LaV2Si2C (P4/mmm) was studied in DFT (r2SCAN), where its net magnetization equals 0.28 μB per atom.
Within r²SCAN+rVV10, YNiIn2 (Cmcm) is found to have a net magnetization of 0.00 μB per atom.